Within HSE06 + SOC, hole carriers in cubic LiMgAuSn [No. 216] is found to have a S (900 K, doping 1e+18 cm⁻³) of -1 μV/K, a S (900 K, doping 1e+19 cm⁻³) of -1 μV/K, a S (900 K, doping 1e+20 cm⁻³) of -1 μV/K and a S (900 K, doping 1e+21 cm⁻³) of 4 μV/K.
Within r2SCAN, tetragonal YbZn11 [No. 141] is found to have a formation energy per atom of -0.22 eV/atom.
monoclinic La2In2Sn [No. 12] was studied in r2SCAN, where its dNN(In–In) equals 2.82 angstrom, its shortest In–Sn bond length equals 2.90 angstrom, its shortest La–In bond length equals 3.29 angstrom and its shortest La–Sn bond length equals 3.29 angstrom.
Within r2SCAN+rVV10, orthorhombic Ag3NbTe2S2 [No. 35] (calculated at 300 K) is found to have a median phonon mean free path for heat conduction of 76 nm, a median group velocity of heat-carrying phonons of 1.4 km s⁻¹ and a median lifetime of heat-carrying phonons of 43 ps.
Within mTASK, tetragonal TaZrTi2O8 [No. 89] is found to have a calculated VBM–CBM gap of 0.00 eV.
Within r2SCAN, cubic SrCaMgAg [No. 216] is found to have a 4d-projected electron count per Ag site in the occupied bands of 9.9 and an occupied Ag 4d band center relative to the Fermi level of -4.56 eV.
Within PBEsol, tetragonal MgZrRuCu [No. 99] is found to have a C44 of 46.99 GPa, a directionally averaged bare plasma frequency of 4.430 eV, an ωp (basal plane) of 4.240 eV, an unscreened plasma frequency along c of 4.789 eV, a ρ × λ (directional average) of 11.41 10⁻¹⁶ Ω m² and a ρλ figure of merit for basal-plane transport of 12.13 10⁻¹⁶ Ω m².
Within HSE06+BSE, BiSbF6 [Amm2] is found to have a lowest direct exciton binding energy of 0.671 eV, an energy of the first bright exciton of 5.115 eV and an index of refraction at 589 nm (excitons included) of 2.010.